[DFT-r2SCAN] AgLiF4 (Pbcm): energy cost of F2 loss = 2.03 eV per molecule, first-step weight loss due to F2 release = 10 %